{"compound": "tetragonal GeF4", "space_group": "I4/mmm", "system": "temperature: 300", "method": "Boltzmann equation in r²SCAN+rVV10", "mean lattice contribution to the thermal conductivity at 300 K in r2SCAN (r2SCAN+vdW for layered and chain materials) [W/(m K)]": 5.00, "lattice thermal conductivity along the least conductive direction at 300 K (BTE, r2SCAN) [W/(m K)]": 1.50, "ratio of κL in the most conductive direction to that in the least conductive at 300 K (Boltzmann transport, r²SCAN)": 4.47, "mean relative phonon linewidth at 300 K (BTE, r2SCAN) [%]": 6.00, "relative coherence contribution to the lattice thermal conductivity at 300 K (BTE, r2SCAN) [%]": 10.28}